r²SCAN with HSE06 band edges predicts that a Sc interstitial in cubic ScF3 (under the most favorable growth conditions for the defect) has a defect formation energy with EF halfway between the VBM and CBM of -5.53 eV. r²SCAN with HSE06 band edges gives a Be dopant on an Al site in β-AlF3 (under growth conditions most conducive to the defect, on the 4a site at (0, 0, 0)) (remark: further charges may be stable) a defect formation energy with EF halfway between the VBM and CBM of 0.14 eV. r²SCAN+rVV10 with HSE06 band edges gives a Mg dopant on an Al site in Cu2InAlTe4 in I-4, No. 82 (under the most favorable growth conditions for the defect) a defect formation energy with EF halfway between the VBM and CBM of -0.03 eV. r²SCAN with HSE06 band edges predicts that a Zr dopant on a La site in beta-La2WO6 in P212121, No. 19 (under growth conditions most conducive to the defect, on the 4a site at (0.07, 0.08, 0.92)) (remark: further charges may be stable) has a defect formation energy with EF halfway between the VBM and CBM of -0.30 eV. r²SCAN with HSE06 band edges predicts that a C dopant on a P site in AlSiP in P3m1, No. 156 (Wyckoff position 1c at (2/3, 1/3, 0.42), chemical potential limit giving the lowest defect formation energy) has a defect formation energy with EF halfway between the VBM and CBM of 1.08 eV. r²SCAN+rVV10 with HSE06 band edges gives interstitial Hg in beta-HgS in F-43m (in the growth that favours it most) (remark: further charges may be stable; From another starting structure this defect rearranged the whole cell, so a lower form exists, its energies are upper limits, and its levels may be wrong) a defect formation energy with EF halfway between the VBM and CBM of -0.17 eV. r²SCAN+rVV10 with HSE06 band edges predicts that a Ba dopant on a Cs site in CsTmZnSe3 in Cmcm, No. 63 (under the most favorable growth conditions for the defect) has a defect formation energy with EF halfway between the VBM and CBM of 0.55 eV. r²SCAN with HSE06 band edges gives a Cl dopant on an O site in BaTeO3 in P21/m, No. 11 (2e position (0.85, 0.25, 0.89), grown under conditions most conducive to this defect) (remark: further charges may be stable) a defect formation energy with EF halfway between the VBM and CBM of 0.87 eV. r²SCAN with HSE06 band edges gives a Nb dopant on a Hf site in distorted perovskite SrHfS3 (under the most favorable growth conditions for the defect) (remark: further charges may be stable) a defect formation energy with EF halfway between the VBM and CBM of 0.60 eV. r²SCAN with HSE06 band edges predicts that a N dopant on an O site in YCuW2O8 in P-1, No. 2 (2i site at (0.46, 0.3, 0.52), under the growth conditions most favorable for the defect) (remark: further charges may be stable) has a defect formation energy with EF halfway between the VBM and CBM of 2.52 eV. r²SCAN+rVV10 with HSE06 band edges predicts that a Sb dopant on a Te site in TeO2 in C2/c, No. 15 (under the most favorable growth conditions for the defect) has a defect formation energy with EF halfway between the VBM and CBM of 0.69 eV. r²SCAN+rVV10 with HSE06 band edges predicts that Be on the Sn site in Ag2BeSnSe4 in I-4, No. 82 (under the most favorable growth conditions for the defect) (remark: further charges may be stable) has a defect formation energy with EF halfway between the VBM and CBM of 1.22 eV. r²SCAN with HSE06 band edges gives a Si dopant on a Sb site in Li3SbO4 in P2/c, No. 13 (under the most favorable growth conditions for the defect) a defect formation energy with EF halfway between the VBM and CBM of 1.57 eV. r²SCAN with HSE06 band edges gives a Ti dopant on a Ta site in Sr2InTaO6 in I4/m, No. 87 (under the most favorable growth conditions for the defect) (remark: further charges may be stable; The perfect crystal gains by a distortion that a defect or a carrier set off in another calculation, so it is probably unstable at 0 K, and these numbers are for the undistorted form) a defect formation energy with EF halfway between the VBM and CBM of -0.29 eV. r²SCAN with HSE06 band edges predicts that a Cr dopant on an Ag site in Ag6SiO4(SeO4) in I41/amd, No. 141 (16f (0.2, 0, 0), at equilibrium with the competing phases the host would decompose into) (remark: further charges may be stable) has a defect formation energy with EF halfway between the VBM and CBM of 4.02 eV. r²SCAN+rVV10 with HSE06 band edges gives interstitial As in zinc-blende InP in F-43m (in the growth that favours it most) (remark: further charges may be stable) a defect formation energy with EF halfway between the VBM and CBM of 3.02 eV.